crystal  symmetry  theory  remark  result
Ga4P3As  Cm  GGA-PBEsol  -  unit cell volume 331.3 Å³; number of atoms in the cell 16
manganic oxide  #2  r2SCAN+U  -  unit cell volume 113.7 Å³; number of formula units Z 2
CrGa₂Rh₄Zn  #123  r²SCAN  -  unit cell volume 107.6 Å³; number of formula units Z 1
manganese nickel nitride  #115  MACE-MPA-0 (machine-learned potential)  doubtful  unit cell volume (5 atoms) 52.81 Å³
CdHg3Te4  Pmn21  r²SCAN  -  unit cell volume 568.9 Å³; number of formula units Z 2
Li₂NpO₆Sc  #146  r²SCAN  -  unit cell volume (hexagonal axes, 30 atoms) 339.9 Å³
C₁₄H₈Mn₂N₁₂W  #2  r2SCAN+rVV10  -  unit cell volume (Z = 2) 956.1 Å³
F₆SbSe₂  #2  r2SCAN+D4  -  unit cell volume 303.3 Å³; number of formula units Z 2
ScCu4Cd  F-43m  GGA-PBEsol  -  unit cell volume (Z = 4) 335.6 Å³
CSi₅  #12  HSE  -  unit cell volume (24 atoms) 395.0 Å³
C15 ZrMo2  Fd-3m  PET-OMat-S (machine-learned potential)  -  unit cell volume (24 atoms) 441.3 Å³
Al₄Pa  #65  r²SCAN  -  unit cell volume 379.2 Å³; number of atoms in the cell 20; volume per atom 18.96 Å³
Al₂Co  #123  HSE  -  unit cell volume (3 atoms) 43.27 Å³
Cu₂PdZr  #123  PET-OMat-S (machine-learned potential)  -  unit cell volume (Z = 1) 61.79 Å³
La3Sc2S7  C2/m  r²SCAN  -  unit cell volume (Z = 2) 563.8 Å³
Al2PN  P-4m2  r2SCAN+rVV10  -  unit cell volume 58.79 Å³; number of formula units Z 1; volume per atom 14.70 Å³
Mn₃Se₂  #99  GGA-PBEsol  -  unit cell volume (5 atoms) 75.36 Å³
Al₃As₃BiGa  #160  GFN1-xTB (tight binding)  -  unit cell volume (hexagonal axes, 24 atoms) 619.5 Å³; volume per atom 25.81 Å³
GaIn₃PSb₃  #25  PET-MAD-S 1.6 (machine-learned potential)  -  unit cell volume 247.3 Å³; number of formula units Z 1
FrI₂K  #166  r²SCAN  -  unit cell volume (hexagonal axes) 635.2 Å³; number of atoms in the cell 12
HfSi₄W₂Zr  #47  PET-OMat-S (machine-learned potential)  -  unit cell volume 129.0 Å³; number of formula units Z 1; volume per atom 16.13 Å³
In₂SSc₂  #166  r²SCAN  -  unit cell volume (hexagonal axes, Z = 3) 338.7 Å³; volume per atom 22.58 Å³
MnO₃Zr  #148  r²SCAN  -  unit cell volume (hexagonal axes) 366.9 Å³; number of formula units Z 6
Pd₃Sn  #194  GGA-PBEsol  -  unit cell volume 125.5 Å³; number of atoms in the cell 8